Simulation summary

| Formula | Space group | System | Theory | Result |
|---|---|---|---|---|
| MgCdSn2As4 | I-4 | Al on Sn's site, site 2b at 0 0 0.5, in the growth that favours it most | r2SCAN+rVV10 with HSE06 band edges | formation energy with Fermi level in mid gap 0.52 eV |
| PrCo2B2 | I4/mmm | - | DFT-HSE06 | density of states within about 0.4 eV of the Fermi level 0.254 states/eV per atom; spin polarisation near the Fermi level 10.20 %; largest spin moment on one atom 1.978 μB |
| CuAg4In | P4/mmm | - | DFT-r2SCAN | unscreened plasma energy of free electrons 8.30 eV; least unscreened plasma energy over polarisations 7.82 eV; lowest plasmon 8.34 eV; plasmonic quality −ε1/ε2 at 633 nm 1.2; sunlight absorbed by an opaque piece 18 %; daylight through a 10 nm film 30 % |
| SnSi5C6 | P3m1 | - | GFN1-xTB (tight binding) | mean electron mass 0.83 m_e |